GGA-PBEsol run on Fe8Zn (I4/mmm) finished: cell volume V (18 atoms) = 200.3 Å³, volume per atom = 11.13 Å³
r2SCAN meta-GGA run on KGdSe4 (P4/nbm) finished: cell volume V = 328.8 Å³, number of formula units Z = 2
HSE06 hybrid DFT run on CsKNa2Te2 (P4mm) finished: cell volume V (6 atoms) = 229.4 Å³
GGA-PBE run on HfSi2CGe2 (Cm) finished: cell volume V = 217.9 Å³, number of atoms in the cell = 12
rev-vdW-DF2 run on zinc-blende aluminum phosphide finished: cell volume V (8 atoms) = 165.4 Å³
r²SCAN+rVV10 run on Hf4Ti4Ni3Pd (Pm) finished: cell volume V = 201.1 Å³, number of atoms in the cell = 12
r2SCAN meta-GGA run on Ga2Al4Sb3As3 (Cm) finished: cell volume V = 626.1 Å³, number of formula units Z = 2
r2SCAN meta-GGA run on Ti2Cr3Ge (P6_3/mmc) finished: cell volume V (12 atoms) = 166.8 Å³, volume per atom = 13.90 Å³